DFT results

compound	space group	functional	result
scandium thorium iodide ScThI₆	P3̄1m	r²SCAN+rVV10	electron effective mass in the ab plane 9.7 m₀; electron effective mass along c 0.66 m₀
Rb₂BrF₇	C2/c	DFT-r2SCAN	electron effective mass along the b axis 3.5 m₀; electron mass 2° off the c-axis 19 m₀
CrCaSiO₅	C2/c	r²SCAN+U	electron effective mass along c 0.33 m₀; conduction-band effective mass along the bc-plane normal 8.7 m₀; electron effective mass along the b axis 14 m₀
manganese gallium molybdenum oxide MnGaMoO₆	P4₂nm	r²SCAN+U	electron effective mass in the ab plane 2.4 m₀; electron effective mass along c 4.3 m₀
MgInAlS4	Imma	DFT-r2SCAN	electron effective mass along c 0.26 m₀; effective mass of electrons along the crystallographic a axis 0.32 m₀; electron effective mass along the b axis 0.46 m₀
cesium plutonium ruthenium oxide CsPuRuO₆	P1̄	DFT-r2SCAN	effective electron mass at 15° to the a* axis 0.85 m₀; effective electron mass along a direction 12° from [010] 1.8 m₀; electron effective mass along a direction 10° from the reciprocal axis c* 4.6 m₀
C26H28N6	P-1	r²SCAN+rVV10	effective electron mass along a direction 11° from [010] 2.3 m₀; effective electron mass at 12° to the a* axis 5.9 m₀; electron effective mass perpendicular to the ab plane 37 m₀
Cs2BaNpSe4	P2/m	r²SCAN+rVV10	electron effective mass along the b axis 4.8 m₀; effective mass of electrons at an angle of 9° to the crystallographic a axis 6.5 m₀; electron effective mass along a direction 9° from the reciprocal axis c* 19 m₀
tin fluoride SnF₄	Ccce	r²SCAN+rVV10	effective mass of electrons along the crystallographic a axis 0.45 m₀; electron effective mass along c 0.46 m₀; electron effective mass along the b axis 0.86 m₀
sodium niobium fluoride Na₃NbF₇	Cm	DFT-r2SCAN	electron mass 2° off the c-axis 28 m₀
C₁₄H₁₄Cl₂CoN₄	P2₁	r²SCAN+rVV10	effective mass of electrons along the crystallographic a axis 8.8 m₀
CsTmZnS3	Cmcm	r²SCAN+rVV10	effective mass of electrons along the crystallographic a axis 0.27 m₀; electron effective mass along c 1.4 m₀; electron effective mass along the b axis 1.8 m₀
Na4U3HfN8	R-3m	DFT-r2SCAN	electron effective mass in the ab plane 14 m₀
CeCsTeS	P6̄m2	r²SCAN+rVV10	electron effective mass in the ab plane 5.2 m₀; electron effective mass along c 4.8 m₀
KRhZnH6	P312	DFT-r2SCAN	electron effective mass in the ab plane 0.73 m₀; electron effective mass along c 1.2 m₀
calcite-type InBO₃	R3̄c	DFT-r2SCAN	electron effective mass in the ab plane 0.40 m₀; electron effective mass along c 0.64 m₀
Na₂RbPSe₄	P4̄2₁c	r²SCAN+rVV10	electron effective mass in the ab plane 0.74 m₀; electron effective mass along c 0.53 m₀
cobalt rhodium sulfide Co₂RhS₄	Imma	DFT-r2SCAN	effective mass of electrons along the crystallographic a axis 0.73 m₀; electron effective mass along c 0.92 m₀; electron effective mass along the b axis 1.7 m₀
MgSn₂O₁₀P₂	Fdd2	DFT-r2SCAN	effective mass of electrons along the crystallographic a axis 0.42 m₀; electron effective mass along c 0.46 m₀; electron effective mass along the b axis 0.46 m₀
Sr2MnWO6	P21/c	r²SCAN+U	electron effective mass along the b axis 1.7 m₀; electron mass 4° off the c-axis 2.9 m₀; effective electron mass at 4° to the a* axis 6.8 m₀
zinc beryllium iodide ZnBeI₄	I222	r²SCAN+rVV10	electron effective mass along c 0.67 m₀; electron effective mass along the b axis 0.70 m₀; effective mass of electrons along the crystallographic a axis 0.87 m₀
CaCsAsO₄	P2₁/m	DFT-r2SCAN	effective electron mass at 8° to the a* axis 0.47 m₀; electron effective mass along the b axis 0.48 m₀; electron mass 8° off the c-axis 0.50 m₀
PbFeCr2F8	P-1	r²SCAN+U	effective electron mass along a direction 11° from [010] 0.71 m₀; effective mass of electrons at an angle of 5° to the crystallographic a axis 0.79 m₀; electron effective mass along a direction 8° from the reciprocal axis c* 1.4 m₀
BaMg2H6	P4/mmm	DFT-r2SCAN	electron effective mass in the ab plane 0.38 m₀; electron effective mass along c 0.49 m₀
IrKHCl₆	P1	r²SCAN+rVV10	effective electron mass at 9° to the [111̄] direction 1.6 m₀; effective electron mass at 7° to the [111] direction 2.2 m₀; electron effective mass along [11̄0] 32 m₀
C₁₀H₂₀CdN₁₀O₁₀	P1̄	r²SCAN+rVV10	effective mass of electrons along the crystallographic a axis 8.3 m₀; electron effective mass m* along a direction tilted 18° from the reciprocal axis b* 30 m₀
BiPO₄	Pmn2₁	DFT-r2SCAN	electron effective mass along the b axis 0.54 m₀; electron effective mass along c 0.64 m₀; effective mass of electrons along the crystallographic a axis 4.6 m₀
C₁₃H₅F₅O₂	P2₁	r²SCAN+rVV10	effective mass of electrons at an angle of 2° to the crystallographic a axis 10 m₀; electron effective mass along the b axis 12 m₀
MgNiVO₉P₂	Pnma	r²SCAN+U	electron effective mass along the b axis 3.3 m₀
C₇H₇BrN₂S	P1̄	r²SCAN+rVV10	effective electron mass at 13° to the [111̄] direction 1.9 m₀; electron effective mass m* along a direction tilted 22° from the reciprocal axis b* 4.8 m₀; effective electron mass at 27° to the a* axis 22 m₀
ordered Cs₁.₅K₀.₅HgCl₄	P3̄m1	r²SCAN+rVV10	electron effective mass in the ab plane 0.64 m₀; electron effective mass along c 0.71 m₀
lithium barium cerium selenide Li₂Ba₂CeSe₅	C2/m	r²SCAN+rVV10	electron effective mass along the b axis 7.2 m₀